Computed values

r²SCAN+U gives ZnCoSnO4 [Imma] a total magnetic moment per atom of 0.0 μB/atom.
r²SCAN with spin–orbit coupling gives hole carriers in cubic spinel Ge3N4 a thermoelectric power at 300 K and a carrier density of 1e+18 cm⁻³ of 768 μV/K, a thermoelectric power at 300 K and a carrier density of 1e+19 cm⁻³ of 570 μV/K, a thermoelectric power at 300 K and a carrier density of 1e+20 cm⁻³ of 372 μV/K and a thermoelectric power at 300 K and a carrier density of 1e+21 cm⁻³ of 183 μV/K.
r2SCAN gives Ba2MgAg6Zn [C2/m] a ΔH_f of -0.1 eV/atom.
r2SCAN gives PdGeSe [Pca21] a Se 4p PDOS per atom integrated over occupied states of 4.4 and an occupied Se 4p band center relative to the Fermi level of -3.33 eV.
r²SCAN shifted to the HSE06 gap predicts that Ag1 La2 Li1 O2 Se2 [P-4m2] has a photon energy at which the direct absorption coefficient reaches 1 μm⁻¹ of 3.02 eV, a calculated E_onset − E_g of 0.05 eV, a photon energy at which the direct absorption coefficient reaches 10 μm⁻¹ of 3.58 eV, an absorption coefficient at 589 nm from direct transitions of 0.00 per μm and an ideal solar conversion efficiency of a 0.5 micron thick PV cell without phonon-assisted absorption of 4.2 %.
r2SCAN gives Li3 Mn3 S8 V1 [R-3m] an unscreened plasma frequency of 1.59 eV, an rms Fermi velocity ⟨v_F²⟩^(1/2) of 1.83 ×10⁵ m/s, a figure of merit ρ_0λ of 40.9 ×10⁻¹⁶ Ω m², a ħω_p,min of 0.87 eV, a largest intraband plasma frequency of 1.84 eV and an electrical resistivity times electron mean free path (ρ·λ) for transport along the best axis of 30.9 ×10⁻¹⁶ Ω m².
r2SCAN predicts that Er3 In1 S6 [Pnnm] has a volume of 21 Å^3/atom.
r2SCAN predicts that Fe2 Ir1 Si1 [P4mm] has a σ_abs/V for a small spherical nanoparticle in water at λ = 400–700 nm of 13 μm²/μm³ and a σ_abs/V for a small spherical nanoparticle in water at λ = 700–1350 nm of 3.6 μm²/μm³.
r2SCAN predicts that O6 Rh1 Sr1 Te1 [P312] has a vibrational contribution to the free energy at 50 K of 69 meV atom⁻¹, a vibrational contribution to the free energy at 100 K of 68 meV atom⁻¹, a vibrational contribution to the free energy at 200 K of 58 meV atom⁻¹, a vibrational contribution to the free energy at 298 K of 42 meV atom⁻¹, a vibrational contribution to the free energy at 600 K of -43 meV atom⁻¹ and a vibrational contribution to the free energy at 1000 K of -211 meV atom⁻¹.
HSE06 gives C9H17B10NO [P-1] a calculated energy gap of 4.6 eV.
r²SCAN+U predicts that monoclinic libethenite (Cu2(PO4)(OH)) has a total magnetic moment per atom of 0.0 μB/atom.
HSE06 gives amorphous Si16.1Y14.1Al11.2O35.8N22.9 (remark: a learned potential made the glass) a calculated E_g (with band tails) of 4.233 eV.
strained cells' stresses (r²SCAN) gives Au1 Cu1 S1 [Cmcm] a longitudinal elastic stiffness given to AMSET of 84 GPa.
PBEsol predicts that Co1 Ni3 S4 [P-43m] has a calculated energy gap of 0.0 eV.
r2SCAN predicts that the Ni 2p core level of LaNiIrO6 [P312] (reference: NiAl, in space group 221) has an initial-state core-level shift of 0.72 eV.
r²SCAN+U gives Cs2RbVOF5 [I4mm] an effective mass of holes in the a–b plane of 39 m_0.
r2SCAN gives ordered Sr0.5Ca0.5Zn [Amm2] a volume of 29 Å^3/atom.
r2SCAN predicts that CaTaO2N [Pmc21] (remark: signs depend on the cell's orientation) has a piezoelectric stress constant (e15) of 0.86 C/m², a piezoelectric stress constant (e24) of 2.35 C/m², a piezoelectric stress constant (e31) of 0.51 C/m², a piezoelectric stress constant (e32) of 4.27 C/m² and a piezoelectric stress constant (e33) of 5.65 C/m².
r2SCAN gives RbLuO2 [P63/mmc] an energy above the convex hull of 0.0 meV atom⁻¹, an E_coh per atom of 5.64 eV/atom and a mass density of 7.49 g/cc. Measurements on RbLuO2 (R-3m) find a density of 7.6 g/cm³.
r²SCAN+rVV10 gives Ca2N/single-layer ZrS2 a work of separation without relaxation of 2.336 J m-2, a sheet-to-surface distance of 2.276 Å, a work function Φ of the contact of 3.590 eV and a change in vacuum level upon adsorption of the 2D material of 1.575 eV.
r2SCAN predicts that Hf1 Mg1 Pt6 [P4/mmm] has an EFG tensor eigenvalue V_zz for Mg of 0.17 ×10²¹ V/m², an EFG asymmetry parameter η at the Mg site of 0.00, a magnitude of e²qQ/h at the Mg site of 0.812 MHz, a highest Mg NQR frequency of 0.244 MHz and an EFG asymmetry parameter η at the Hf site of 0.00.
r2SCAN gives Ga1 Na1 S3 [P21] a magnitude of e²qQ/h at the Ga site of 10.4 MHz and a highest Ga NQR frequency of 5.22 MHz.
r2SCAN predicts that Al2 Cu8 Ga1 [C2/m] has an elastic modulus c44 of 87.2 GPa, an elastic modulus c55 of 25.4 GPa, an elastic modulus c66 of 91.4 GPa, an elastic modulus c15 of -28.7 GPa, an elastic modulus c25 of 10.9 GPa and an elastic modulus c35 of 18.0 GPa.
r2SCAN gives Co3 Ni4 [I4/mmm] (at 2 GPa) a mean density of states in a window of roughly ±0.2 eV centred on E_F of 0.887 states/eV per atom, a spin polarization P close to the Fermi level of -71.74 % and a maximum local spin moment of 1.904 μB.
r²SCAN with HSE06 band edges gives O_N in C3 Co1 N3 Sr3 [P63/m] (under the most favorable growth conditions for the defect) a defect formation energy of the +1 charge state for E_F at the valence band edge of 1.61 eV and a defect formation energy of the -1 charge state for E_F at the valence band edge of 3.84 eV.
r2SCAN predicts that Al2 Pd8 Pt1 [C2/m] has an interband imaginary permittivity ε″ at 0.5 eV of 106, an interband imaginary permittivity ε″ at 0.75 eV of 72, an interband imaginary permittivity ε″ at 1 eV of 49, an interband imaginary permittivity ε″ at 1.25 eV of 33, an interband imaginary permittivity ε″ at 1.5 eV of 26 and an interband imaginary permittivity ε″ at 2 eV of 18.
r2SCAN gives a (0001) slab of Hf5 N4 [R-3m] a surface energy of 2.2 J m-2.
r²SCAN+U+rVV10 predicts that H10 Ni1 O16 P4 [P-1] has a volume of 9 Å^3/atom.
PBEsol+DMFT at 600 K with a fixed double counting predicts that C3 Co3 Ge1 La4 [Pm-3n] (double counting: fixed, bands: pbesol, kelvin: 600) has a DMFT magnetic-ion character of the band-edge states (lesser of the two edge values, 0 if there is no gap or a broad band defines it) of 0.00 %.
r2SCAN predicts that Ca2 O6 Ru1 Sb1 [P21/c] has a vibrational contribution to the free energy at 50 K of 64 meV atom⁻¹, a vibrational contribution to the free energy at 100 K of 63 meV atom⁻¹, a vibrational contribution to the free energy at 200 K of 55 meV atom⁻¹, a vibrational contribution to the free energy at 298 K of 39 meV atom⁻¹, a vibrational contribution to the free energy at 600 K of -46 meV atom⁻¹ and a vibrational contribution to the free energy at 1000 K of -214 meV atom⁻¹.
r²SCAN+rVV10 predicts that a (10-11) slab of Co6 Ru1 [R-3] (4.1-Å-thick slab) has a WF of 4.4 eV.
r²SCAN+rVV10 predicts that a (001) slab of I10 La6 Os1 [P-1] (I termination above I and I, from the bulk band edges) has a surface ionisation energy of 4.0 eV.